crystal & symmetry & theory & result \\
\hline
BaCaNi & P21/m & r2SCAN+rVV10 & cell volume (Z = 2) 206.3 Å³; volume per atom 34.39 Å³ \\
In1 Mg2 Rh1 & Cmcm & PET-MAD-S 1.6 (machine-learned potential) & cell volume (Z = 4) 281.2 Å³ \\
Al1 Cr1 N5 Ti3 & Cm & DFT-PBEsol & cell volume (Z = 2) 177.9 Å³ \\
Cr1 Mg3 N3 & Cmcm & DFT-r2SCAN & cell volume 324.8 Å³; number of formula units Z 4; volume per atom 11.60 Å³ \\
F4 O3 Sb2 & C2/c & DFT-r2SCAN & cell volume (36 atoms) 475.6 Å³; volume per atom 13.21 Å³ \\
α-germanium(II) sulfide & - & vdW-DF-cx & cell volume 159.8 Å³; number of atoms in the cell 8 \\
Pb2Cd2BeSe5 & Cm & DFT-PBEsol & cell volume 556.7 Å³; number of atoms in the cell 20 \\
L12 Cu₃Au & Pm3̄m & r2SCAN0 & cell volume 52.44 Å³; number of atoms in the cell 4; volume per atom 13.11 Å³ \\
SrGeF₆ (strontium hexafluorogermanate) & Fm3̄m & DFT-PBEsol & cell volume (32 atoms) 593.3 Å³ \\
Ba₂SiO₄ (dibarium silicate) & I4/mmm & DFT-r2SCAN & cell volume 195.7 Å³; number of formula units Z 2 \\
Al1 La1 Mg1 Y1 & F4̄3m & MS1 & cell volume (Z = 4) 429.3 Å³ \\
antiperovskite Sr₃SnO & Pm3̄m & DFT-PBEsol & cell volume 132.0 Å³; number of formula units Z 1 \\